First-principles data

## AgCu<sub>2</sub>I<sub>4</sub> (space group P-42m, no. 111), biaxially strained by -2.4% in the (001) plane
optPBE-vdW results
remark: doubtful: the average over energy may be far from the value at the Fermi level itself, and can even change the other way
near-Fermi-level density of states (DOS, window half-width ≈ 0.2 eV): 0.759 states/eV per atom

## SnBi<sub>3</sub> (space group R-3m, no. 166)
PBEsol results
near-Fermi-level density of states (DOS, window half-width ≈ 0.2 eV): 0.538 states/eV per atom

## Pd<sub>2</sub>Sn<sub>3</sub> (space group P-3m1, no. 164)
WC results
near-Fermi-level density of states (DOS, window half-width ≈ 0.2 eV): 0.456 states/eV per atom

## Mn<sub>2</sub>CoSn (space group F-43m, no. 216), biaxially strained by -1% in the (111) plane
HSE06 results
near-Fermi-level density of states (DOS, window half-width ≈ 0.2 eV): 0.253 states/eV per atom
E<sub>strained</sub> − E<sub>unstrained</sub>: 2.127 meV atom⁻¹
mean biaxial stress (tension positive): -2.496 GPa

## B2 W<sub>0.5</sub>Mo<sub>0.5</sub> (space group Pm-3m, no. 221), +2% biaxial strain in (001), no Poisson relaxation
TPSS results
near-Fermi-level density of states (DOS, window half-width ≈ 0.2 eV): 0.530 states/eV per atom
average Fermi velocity: 6.068 10⁵ m/s
E<sub>strained</sub> − E<sub>unstrained</sub>: 26.40 meV atom⁻¹
mean biaxial stress (tension positive): 13.02 GPa

## Pd2PtSn (space group P4/mmm), -4.5% biaxial strain in the (001) plane, other dimensions held
HISS results
remark: doubtful: the average over energy may be far from the value at the Fermi level itself, and can even change the other way
near-Fermi-level density of states (DOS, window half-width ≈ 0.2 eV): 0.209 states/eV per atom

## Sc<sub>5</sub>PTe<sub>4</sub> (space group Immm, no. 71)
HSE06 results
near-Fermi-level density of states (DOS, window half-width ≈ 0.2 eV): 0.550 states/eV per atom

## Hf<sub>8</sub>Ta (space group I4/mmm, no. 139)
MVS results
near-Fermi-level density of states (DOS, window half-width ≈ 0.2 eV): 1.118 states/eV per atom

## PuPt (space group R-3m, no. 166)
LDA results
remark: not the ground state
near-Fermi-level density of states (DOS, window half-width ≈ 0.2 eV): 2.200 states/eV per atom
average Fermi velocity: 2.380 10⁵ m/s
spin polarization P close to the Fermi level: 16.26 %
maximum atom-resolved spin moment: 3.559 μB

## ZrVSi (space group P4/nmm, no. 129), with the lattice vectors of NbVSi
WC results
near-Fermi-level density of states (DOS, window half-width ≈ 0.2 eV): 0.445 states/eV per atom

## Hf<sub>2</sub>Mg<sub>2</sub>C (space group R-3m, no. 166)
LDA results
near-Fermi-level density of states (DOS, window half-width ≈ 0.2 eV): 0.425 states/eV per atom

## Nd<sub>2</sub>BiO<sub>2</sub> (space group I4/mmm, no. 139)
HSE06 results
near-Fermi-level density of states (DOS, window half-width ≈ 0.2 eV): 0.742 states/eV per atom
spin polarization P close to the Fermi level: 84.65 %
maximum atom-resolved spin moment: 3.035 μB

## Ti<sub>7</sub>FeN<sub>2</sub> (space group Fm-3m, no. 225)
PBEsol+SOC results
remark: not the ground state
near-Fermi-level density of states (DOS, window half-width ≈ 0.2 eV): 0.901 states/eV per atom
maximum atom-resolved spin moment: 2.307 μB
magnitude of the largest atomic orbital magnetic moment: 0.059 μB

## In<sub>2</sub>B<sub>2</sub>P<sub>3</sub>As (space group P3m1, no. 156)
SCAN results
near-Fermi-level density of states (DOS, window half-width ≈ 0.2 eV): 0.277 states/eV per atom

## ordered Hf<sub>0.5</sub>Ti<sub>0.5</sub>GeSi (space group C2, no. 5)
rSCAN results
near-Fermi-level density of states (DOS, window half-width ≈ 0.2 eV): 0.326 states/eV per atom

## BaTaSe<sub>3</sub>(10-10) (space group P6<sub>3</sub>/mmc, no. 194), 6.1 Å thick layer
r²SCAN results
near-Fermi-level density of states (DOS, window half-width ≈ 0.2 eV): 0.357 states/eV per atom